First-principles data

Formula; Symmetry; Method; Main component Vzz of the EFG tensor at Sc [×10²¹ V/m²]; (Vxx − Vyy)/Vzz at the Sc site; Absolute value of the nuclear quadrupole coupling constant of scandium [MHz]; Highest-frequency Sc NQR line [MHz]; Main component Vzz of the EFG tensor at Cr [×10²¹ V/m²]; (Vxx − Vyy)/Vzz at the Cr site
Sc2CrMn3; P63/mmc, No. 194; r²SCAN; -1.08; 0.00; 5.74; 1.23; -3.21; 0.58